r2SCAN meta-GGA gives Nd5Te7 [C2/m, monoclinic] a unit cell volume (24 atoms) of 844.1 Å³ and a volume per atom of 35.17 Å³.

DFT (PBE) gives Cd2ZnS3 [P3m1] a volume of the unit cell of 143.5 Å³, a number of atoms in the cell of 6 and a volume per atom of 23.91 Å³.

r²SCAN+U gives Cu2WTcO6 [R-3, rhombohedral] a unit cell volume (hexagonal axes, Z = 3) of 319.2 Å³.

r2SCAN meta-GGA gives silica (SiO2) [P6_1, hexagonal] a volume of the unit cell of 297.7 Å³ and a number of formula units Z of 6.

DFT (PBEsol) predicts that gallium(II) sulfide (GaS) [I4/mcm, tetragonal] has a conventional cell volume (16 atoms) of 319.0 Å³.

r2SCAN meta-GGA gives Mg2RhIn [P6_3/mmc, hexagonal] a cell volume (8 atoms) of 153.8 Å³.

PET-OMat-S (machine-learned potential) predicts that TiNiSi [F-43m] has a unit cell volume (Z = 4) of 173.4 Å³.

DFT (PBEsol) gives CrMnSeTe [P3m1, trigonal] (remark: doubtful: the run may have ended in a false, metastable or unconverged electronic or spin state) a unit cell volume of 65.18 Å³ and a number of formula units Z of 1.

DFT (PBEsol) predicts that Sn4Si3Ge3 [Cm, monoclinic] has a cell volume V of 522.1 Å³ and a number of formula units Z of 2.

rVV10 gives C10H6Se2 [P-1] (remark: doubtful: the cell isn't fully relaxed) a unit cell volume of 418.8 Å³ and a number of atoms in the cell of 36.

r2SCAN meta-GGA predicts that SrCaGe [Pnma, orthorhombic] has a volume of the unit cell of 366.2 Å³ and a number of formula units Z of 4.

PET-OMat-S (machine-learned potential) gives Hg2STe [P3m1, trigonal] a conventional cell volume of 127.7 Å³, a number of atoms in the cell of 4 and a volume per atom of 31.91 Å³.

PBE+U gives Rb3Fe2O4 [Fdd2, orthorhombic] a volume of the conventional unit cell (72 atoms) of 1320 Å³.

MACE-MPA-0 (machine-learned potential) predicts that NbCo [Pmma, orthorhombic] has a unit cell volume of 56.98 Å³, a number of atoms in the cell of 4 and a volume per atom of 14.24 Å³.

r²SCAN+U predicts that CdV2O4 [I4_1/a, tetragonal] has a unit cell volume of 330.4 Å³ and a number of formula units Z of 4.

r2SCAN meta-GGA predicts that YSc2Se3 [P-3m1, trigonal] has a unit-cell volume of 129.5 Å³ and a number of atoms in the cell of 6.

vdW-DF-cx gives TaRhPt [P63/mmc] a cell volume V of 92.55 Å³ and a number of atoms in the cell of 6.

PBE+D3(BJ) predicts that Sb2SeTe2 [R3m, rhombohedral] has a unit cell volume (hexagonal axes, 15 atoms) of 443.0 Å³ and a volume per atom of 29.53 Å³.

r2SCAN meta-GGA gives NbMo3 [Cmmm, orthorhombic] a unit cell volume (Z = 2) of 129.5 Å³ and a volume per atom of 16.19 Å³.

r²SCAN+D3(BJ) predicts that NdOI [P4/nmm, tetragonal] has a volume of the conventional unit cell (Z = 2) of 150.7 Å³ and a volume per atom of 25.11 Å³.

PET-MAD-S 1.6+D3(BJ) (machine-learned potential) gives CdZnSi2As4 [I-4, tetragonal] a unit-cell volume (16 atoms) of 357.4 Å³ and a volume per atom of 22.34 Å³.

MACE-MPA-0 (machine-learned potential) predicts that NbPtCu [P-6m2, hexagonal] has a volume of the unit cell (3 atoms) of 45.58 Å³ and a volume per atom of 15.19 Å³.

r2SCAN meta-GGA predicts that BaSr3O4 [Pm-3m, cubic] has a unit cell volume of 146.5 Å³ and a number of atoms in the cell of 8.

r²SCAN+U gives BaFeSi2O6 [P-1, triclinic] a cell volume V (Z = 2) of 294.4 Å³ and a volume per atom of 14.72 Å³.